## Zr$_2$NbSi$_2$ (space group P4/mbm, #127)
mBEEF results
D(E) averaged from about 0.2 eV below to about 0.2 eV above E$_F$: 0.387 states/eV per atom

## La2Rh3Ge (space group R-3m), -4.5% biaxial strain in the (0001) plane
LAK results
D(E) averaged from about 0.2 eV below to about 0.2 eV above E$_F$: 0.519 states/eV per atom

## BaMgCo$_5$P$_2$ (space group P4/mmm, #123)
optPBE-vdW results
remark: doubtful
D(E) averaged from about 0.2 eV below to about 0.2 eV above E$_F$: 1.075 states/eV per atom

## VIrRhCo (space group Pmmm, #47), at a pressure of 2 GPa
r²SCAN+rVV10 results
D(E) averaged from about 0.2 eV below to about 0.2 eV above E$_F$: 0.518 states/eV per atom
⟨v$_F$⟩: 4.527 10⁵ m/s

## UIrSn(10-10) slab (space group P-62m, #189), 6.3-Å-thick slab
DFT-r2SCAN results
D(E) averaged from about 0.2 eV below to about 0.2 eV above E$_F$: 0.836 states/eV per atom
degree of spin polarisation around E$_F$: 64.78 %
highest spin moment of any atom: 2.567 Bohr magnetons

## PtIrGeSi (space group Pm, #6)
rev-vdW-DF2 results
D(E) averaged from about 0.2 eV below to about 0.2 eV above E$_F$: 0.156 states/eV per atom

## NbMo (space group Imma, #74)
DFT-HSE06 results
D(E) averaged from about 0.2 eV below to about 0.2 eV above E$_F$: 0.491 states/eV per atom
⟨v$_F$⟩: 7.519 10⁵ m/s

## Re$_2$IrNi$_3$Ga$_2$ (space group P-4m2, #115), in the unit cell of Mn$_2$IrNi$_3$Ga$_2$
DFT-PBEsol results
D(E) averaged from about 0.2 eV below to about 0.2 eV above E$_F$: 1.024 states/eV per atom

## CuAu$_2$AsTe$_4$ (space group I-42m, #121)
r²SCAN+SOC results
D(E) averaged from about 0.2 eV below to about 0.2 eV above E$_F$: 0.413 states/eV per atom

## MoSi2-type Zr$_2$Pd (space group I4/mmm, #139), +3% [110]/[001] shear strain
DFT (LDA) results
D(E) averaged from about 0.2 eV below to about 0.2 eV above E$_F$: 0.659 states/eV per atom
⟨v$_F$⟩: 4.331 10⁵ m/s
strain-induced change in total energy: 3.710 meV/atom
shear stress: 2.090 GPa

## 1T-tungsten diselenide (space group P-3m1, #164)
GFN1-xTB (tight binding) results
D(E) averaged from about 0.2 eV below to about 0.2 eV above E$_F$: 0.269 states/eV per atom
⟨v$_F$⟩: 4.898 10⁵ m/s

## Zr2Se3Te (space group C2/m), sheet, 1 layer
rVV10 results
D(E) averaged from about 0.2 eV below to about 0.2 eV above E$_F$: 0.150 states/eV per atom

## Ca$_2$IrCdC (space group P4/mmm, #123)
DFT-PBEsol results
D(E) averaged from about 0.2 eV below to about 0.2 eV above E$_F$: 0.439 states/eV per atom
polycrystalline shear modulus in the Voigt-Reuss-Hill approximation: 46.83 GPa
Young's modulus (Voigt–Reuss–Hill average): 118.0 GPa
stiffness matrix element C11: 141.2 GPa
stiffness matrix element C12: 9.62 GPa
stiffness matrix element C13: 32.56 GPa

## LiBeSb (space group P4/nmm)
DFT-PBEsol results
D(E) averaged from about 0.2 eV below to about 0.2 eV above E$_F$: 0.274 states/eV per atom

## Ca$_2$Pd$_3$Si (space group R-3m, #166), (11-20)-plane biaxial strain: +2%
WC results
D(E) averaged from about 0.2 eV below to about 0.2 eV above E$_F$: 0.332 states/eV per atom

## TiNiGa (space group P-62m, #189)
DFT-r2SCAN results
D(E) averaged from about 0.2 eV below to about 0.2 eV above E$_F$: 0.551 states/eV per atom